Computed values

[r²SCAN+rVV10] Tl2CuPSe4 (I-4): unit-cell volume = 416.5 Å³, number of atoms in the cell = 16, volume per atom = 26.03 Å³